Simulation summary

cesium bismuth oxide CsBiO2 [C2/c] / r2SCAN meta-GGA / rms displacement along one axis at 298 K (Cs) 0.156 Å / rms displacement along one axis at 298 K (Bi) 0.141 Å / rms displacement along one axis at 298 K (O) 0.159 Å
SrCa3Se4 [P4/mmm] / r2SCAN+rVV10 / rms displacement along one axis at 298 K (Sr) 0.089 Å / rms displacement along one axis at 298 K (Ca) 0.099 Å / rms displacement along one axis at 298 K (Se) 0.092 Å
calcium platinum rhodium oxide Ca2PtRhO6 [C2/m] / r2SCAN meta-GGA / rms displacement along one axis at 298 K (Ca) 0.074 Å / rms displacement along one axis at 298 K (Pt) 0.050 Å / rms displacement along one axis at 298 K (Rh) 0.052 Å / rms displacement along one axis at 298 K (O) 0.071 Å
Cd2TeSe [P-4m2] / r2SCAN+rVV10 / rms displacement along one axis at 298 K (Cd) 0.153 Å / rms displacement along one axis at 298 K (Te) 0.133 Å / rms displacement along one axis at 298 K (Se) 0.131 Å
rubidium magnesium iodide RbMgI3 [Pnma] / r2SCAN+rVV10 / rms displacement along one axis at 298 K (Rb) 0.169 Å / rms displacement along one axis at 298 K (Mg) 0.148 Å / rms displacement along one axis at 298 K (I) 0.142 Å
Co-Zr-Al compound Co2ZrAl [Fm-3m] / r2SCAN meta-GGA / rms displacement along one axis at 298 K (Co) 0.068 Å / rms displacement along one axis at 298 K (Zr) 0.058 Å / rms displacement along one axis at 298 K (Al) 0.069 Å
lithium holmium selenide LiHoSe2 [R-3m] / r2SCAN meta-GGA / rms displacement along one axis at 298 K (Li) 0.199 Å / rms displacement along one axis at 298 K (Ho) 0.093 Å / rms displacement along one axis at 298 K (Se) 0.093 Å
Ti-Rh compound TiRh3 [Pm-3m] / r2SCAN meta-GGA / rms displacement along one axis at 298 K (Ti) 0.071 Å / rms displacement along one axis at 298 K (Rh) 0.059 Å